{"formula": "amorphous As27Ge21Si18Se34", "xc": "r2SCAN+rVV10", "remark": "a learned potential made the glass; its conductivities tend to be high", "minimum thermal conductivity κ_min at 300 K from the Cahill model [W m-1 K-1]": 0.40, "κ_min (Cahill-Pohl, high-T limit) [W m-1 K-1]": 0.41, "longitudinal sound speed cL [km s⁻¹]": 3.06, "vT [km s⁻¹]": 1.73}
{"formula": "Ba3V2Se3S4", "sg": "P63, no. 173", "xc": "r2SCAN+rVV10", "mean atoms-in-molecules (AIM) basin volume for Ba [Å^3]": 26.9, "mean atoms-in-molecules (AIM) basin volume for V [Å^3]": 10.1, "mean atoms-in-molecules (AIM) basin volume for Se [Å^3]": 36.5, "mean atoms-in-molecules (AIM) basin volume for S [Å^3]": 28.9}